Calculated properties

formula & symmetry & functional & result \\
\hline
NbAgNi$_{4}$ & F$\bar{4}$3m & optPBE-vdW & cell volume V 310.0 Å³; number of formula units Z 4; volume per atom 12.92 Å³ \\
Hf$_{2}$CN & P4/mmm & WC & cell volume V (4 atoms) 47.43 Å³ \\
NiIr$_{2}$Zn & I4/mmm & r2SCAN & cell volume V 105.5 Å³; number of atoms in the cell 8; volume per atom 13.19 Å³ \\
Li3Cr2TiSe6 & C2/m & r2SCAN & cell volume V 452.4 Å³; number of formula units Z 2 \\
KCrHfS$_{4}$ & P2/m & r2SCAN & cell volume V 170.9 Å³; number of formula units Z 1 \\
CaMg$_{2}$Sb$_{2}$ & P$\bar{3}$m1 & PBEsol & cell volume V (5 atoms) 139.3 Å³ \\
CdMn$_{2}$O$_{3}$ & Cc & r²SCAN+U & cell volume V 342.5 Å³; number of atoms in the cell 24 \\
HfZr$_{2}$SiC$_{4}$ & P3m1 & SevenNet-l3i5+D3(BJ) (machine-learned potential) & cell volume V (8 atoms) 118.5 Å³ \\
ScBi & P2$_{1}$3 & PET-OMAD-S (machine-learned potential) & cell volume V (Z = 4) 196.5 Å³; volume per atom 24.56 Å³ \\
Ti$_{2}$IrSi & Fm$\bar{3}$m & r2SCAN & cell volume V 239.7 Å³; number of atoms in the cell 16; volume per atom 14.98 Å³ \\
MnFe$_{5}$Ni$_{6}$ & C2/m & PET-OMat-S (machine-learned potential) & cell volume V (Z = 2) 270.9 Å³; volume per atom 11.29 Å³ \\
BeB$_{2}$C$_{2}$ & Pnma & r2SCAN & cell volume V (Z = 4) 153.6 Å³ \\
SrNi$_{2}$As$_{2}$ & I4/mmm & optB86b-vdW & cell volume V (Z = 2) 176.8 Å³ \\
MgPd5Au2 & Pbam & r2SCAN & cell volume V (Z = 2) 250.2 Å³ \\
W$_{2}$S$_{5}$O & C2/m & PBEsol & cell volume V (16 atoms) 417.0 Å³ \\
Mg10GaAs & Amm2 & PBEsol & cell volume V (24 atoms) 507.0 Å³ \\